Computed values

Crystal & Symmetry & Theory & Result \\
\hline
Hf2ZrC3 & P-3m1 & SevenNet-0 (machine-learned potential) & cell volume (6 atoms) 76.64 Å³ \\
K2NdAcTe4 & P2/m & r2SCAN+rVV10 & cell volume 310.8 Å³; number of formula units Z 1 \\
MgPd3Ag2 & P-3m1 & DFT (PBEsol) & cell volume (6 atoms) 93.11 Å³ \\
Sr2Ti2P2OF2 & I4/mmm & SevenNet-0 (machine-learned potential) & cell volume 296.8 Å³; number of formula units Z 2; volume per atom 16.49 Å³ \\